C₁₆H₁₄N₄O₂ in P1̄, No. 2 / r²SCAN+rVV10 / electron band mass: 26.00 m_0
C₆H₄Cl₃CsN₂O₃ in P2₁/m, No. 11 / r²SCAN+rVV10 / electron band mass: 5.40 m_0
ordered Mg₀.₂₅Cd₀.₂₅Zn₀.₅Te in R3m, No. 160 / PBEsol / electron band mass: 0.09 m_0
Br₆ITl in R3̄m, No. 166 / WC / electron band mass: 0.33 m_0
Cu₂GeMnS₂Te₂ in Fmm2, No. 42 / r²SCAN / electron band mass: 0.53 m_0
C₆H₁₂N₂PdS₄ in P1̄, No. 2, P = 4.5 GPa / rVV10 (remark: doubtful) / electron band mass: 4.75 m_0
Bi₃In₃S₂Se₂Te₅ in Cm, No. 8 / MGGAC / electron band mass: 0.92 m_0
C14H13AgClN5O4 in P21/m / r²SCAN+rVV10 / electron band mass: 1.80 m_0
ordered Mg₀.₂₅Zn₀.₇₅Se in Pm, No. 6 / PBEsol+U / electron band mass: 0.13 m_0
CuScSnTe₃ in Cmcm, No. 63 / r²SCAN+rVV10 / electron band mass: 0.42 m_0
STeY in Cm, No. 8 / SCAN+rVV10 / electron band mass: 0.60 m_0
I₄KNbS in C2, No. 5 / r²SCAN / electron band mass: 1.81 m_0
alpha′-Ca(BH4)2 in I-42d / r²SCAN / electron band mass: 0.91 m_0
Ca₃O₈V₂ in C2/m, No. 12, -0.75% uniaxial strain parallel to [010] / PBEsol / electron band mass: 1.90 m_0
BrCaI in P2₁/m, No. 11 / r²SCAN+rVV10 / electron band mass: 0.80 m_0
GaIrMgTi in F4̄3m, No. 216 / r²SCAN (remark: doubtful) / electron band mass: 1.33 m_0
GaSiO3 in P-31m, +0.75% shear strain between [1-100] and [0001] / r²SCAN / electron band mass: 0.41 m_0
AgCl₆RbTl in C2, No. 5 / r²SCAN+rVV10 / electron band mass: 14.00 m_0
Ba₂MnS₃ in Cmcm, No. 63 / r²SCAN+rVV10 / electron band mass: 0.61 m_0
Ca2WO5 in P21/c / r²SCAN / electron band mass: 2.90 m_0
AgGaS₂ in Pna2₁, No. 33 / r²SCAN / electron band mass: 0.19 m_0
beta-Li₃O₄P in Pmn2₁, No. 31 / r²SCAN / electron band mass: 0.63 m_0
YAB (Al₃B₄O₁₂Y), P = 8 GPa / HLE17 (remark: doubtful) / electron band mass: 3.86 m_0
Bi₂Ru₃Ti₂ in R3m, No. 160 / PBEsol (remark: doubtful: the gap is so narrow that the bands may be inverted) / electron band mass: 0.72 m_0